Compound & Symmetry & Theory & E_f [eV atom⁻¹] \\
\hline
rhombohedral LiTlO₂ & R3̄m, no. 166 & DFT-r2SCAN & -1.23 \\
hexagonal YNiAs & P6̄m2, no. 187 & DFT-r2SCAN & -1.17 \\
Sn2AsI2 & P-3m1 & r2SCAN+rVV10 & -0.27 \\
cubic Mo₃Ag & Pm3̄m, no. 221 & MACE-MPA-0 (machine-learned potential) & 0.42 \\
CaHgTl & P-6m2 & DFT-PBEsol & -0.45 \\
tetragonal Hf₂AlNbN₄ & I4̄m2, no. 119 & DFT-r2SCAN & -1.46 \\
trigonal Ti₄V₂CN & P3̄m1, no. 164 & DFT-r2SCAN & -0.66 \\
monoclinic Li₆BeO₄ & C2/c, no. 15 & DFT-r2SCAN & -2.12 \\